DFT results

Li2Cd2W2O9 (P-3c1); hybrid DFT (HSE06); unit-cell volume 381.9 Å³; number of formula units Z 2
tetragonal Ba2Nb5O9 (P4/mmm); DFT (r2SCAN); unit cell volume 213.9 Å³; number of atoms in the cell 16
kotulskite (PdTe) (P63/mmc); DFT (r2SCAN); unit cell volume (4 atoms) 86.92 Å³
tetragonal BrILi4O (I4mm); hybrid DFT (HSE06); unit cell volume (Z = 2) 239.6 Å³; volume per atom 17.12 Å³
monoclinic As2Bi3La6Se (C2/m); r²SCAN+rVV10; unit cell volume 779.8 Å³; number of formula units Z 2; volume per atom 32.49 Å³
B8As3P5 (Cm); hybrid DFT (HSE06); cell volume 392.2 Å³; number of atoms in the cell 32
monoclinic CS3Tl2 (C2/c); DFT (r2SCAN); volume of the conventional unit cell (Z = 4) 613.6 Å³
tetragonal AgCdS4Sb (I-4); PET-OMat-S+D3(BJ) (machine-learned potential); volume of the conventional unit cell (Z = 2) 356.8 Å³
Ta2RuSi2 (P4/mbm); DFT-PBEsol; unit cell volume (10 atoms) 148.6 Å³
KGdP4O12 (C2/c); DFT (r2SCAN); cell volume (Z = 4) 954.7 Å³
rhombohedral Li8Ni19O27 (R3m); r²SCAN+U; volume of the unit cell (hexagonal axes, 162 atoms) 1419 Å³
monoclinic CrO6Pb2Sb (C2/m); HISS; cell volume V 245.1 Å³; number of formula units Z 2
rhombohedral GeMnO3 (R32); hybrid DFT (HSE06) (remark: not the ground state); cell volume (hexagonal axes, Z = 6) 309.4 Å³
trigonal CrHfMo2N4 (P3m1); DFT-PBEsol; volume of the conventional unit cell 78.63 Å³; number of atoms in the cell 8
beta-W; DFT (r2SCAN); conventional cell volume 129.5 Å³; number of atoms in the cell 8
tetragonal GeMoN4Na2 (I-4); DFT (r2SCAN); unit-cell volume (Z = 2) 226.2 Å³; volume per atom 14.14 Å³
rhombohedral AuF2Na (R-3m); DFT (r2SCAN); unit cell volume (hexagonal axes, Z = 3) 179.3 Å³
monoclinic GaO6ScW (C2/c); DFT (r2SCAN); unit cell volume (Z = 8) 814.3 Å³; volume per atom 11.31 Å³
triclinic MnPd15Se32 (P-1); DFT (r2SCAN); conventional cell volume (48 atoms) 1009 Å³
orthorhombic Mo2NbS8W (Pmm2); GFN1-xTB (tight binding); cell volume V (12 atoms) 205.4 Å³
rhombohedral As2Cu4Na (R-3m); r²SCAN+rVV10; conventional cell volume (hexagonal axes) 333.7 Å³; number of atoms in the cell 21
alpha-quartz O2Si; rigid-ion Morse (force field); unit cell volume 114.1 Å³; number of atoms in the cell 9
trigonal Cd2ClP (P3m1); optB88-vdW; unit-cell volume 113.6 Å³; number of atoms in the cell 4
tetragonal AgPdZn (I4mm); DFT-PBEsol; unit cell volume 88.68 Å³; number of formula units Z 2